TaSi$_3$C$_4$ [P3m1]; PBEsol; conventional cell volume (8 atoms): 90.32 Å³; volume per atom: 11.29 Å³
Ni4Al3Pt [Im-3m]; r²SCAN; conventional cell volume (16 atoms): 193.7 Å³
YTiC (yttrium titanium carbide) [P4/nmm]; PBEsol; conventional cell volume (6 atoms): 102.9 Å³
Sr-Ni-Cu compound SrNiCu$_2$ [R$\bar{3}$m]; MACE-MPA-0 (machine-learned potential); conventional cell volume (hexagonal axes, Z = 3): 238.2 Å³
PtNi$_2$Si$_6$ (platinum nickel silicide) [P$\bar{3}$m1]; SevenNet-0 (machine-learned potential); conventional cell volume: 127.7 Å³; number of formula units Z: 1; volume per atom: 14.19 Å³
CaFeIrGe$_2$ (calcium iron iridium germanide) [I$\bar{4}$m2]; r²SCAN; conventional cell volume (Z = 2): 175.7 Å³
magnetite (Fe3O4) [Fd-3m]; MACE-MPA-0 (machine-learned potential) (remark: not the ground state); conventional cell volume (56 atoms): 640.2 Å³
K2NaLuF6 [I4/m]; HSE06; conventional cell volume: 329.8 Å³; number of atoms in the cell: 20
Zr$_2$TiSiO$_8$ [I$\bar{4}$]; SevenNet-0 (machine-learned potential); conventional cell volume: 254.3 Å³; number of atoms in the cell: 24
BiCsGeS$_4$ [P2$_1$/c]; r²SCAN; conventional cell volume: 836.1 Å³; number of atoms in the cell: 28
Ti-Pt-Al compound TiPt$_4$Al [Cmmm]; PET-MAD-S 1.6 (machine-learned potential); conventional cell volume (Z = 2): 182.3 Å³
B$_3$N [Cmmm]; r²SCAN+rVV10; conventional cell volume (Z = 4): 234.9 Å³